First-principles data

When Ti₂W in P3̄m1, no. 164 is calculated with r²SCAN, the conventional cell volume (Z = 1) is 49.02 Å³.

When Si₃Ge₅ in Cm, no. 8 is calculated with GFN1-xTB (tight binding), the conventional cell volume is 389.1 Å³ and the number of formula units Z is 2.